{"compound": "sodium yttrium borohydride", "space_group": "#20", "method": "r2SCAN + spin-orbit coupling", "valence spin splitting [meV]": 0.00, "conduction spin splitting [meV]": 1}
{"compound": "CdAg2SiS4", "space_group": "#121", "method": "r2SCAN + spin-orbit coupling", "valence spin splitting [meV]": 4, "valence spin splitting coefficient α [eV Å]": 0.17, "conduction spin splitting [meV]": 0.00}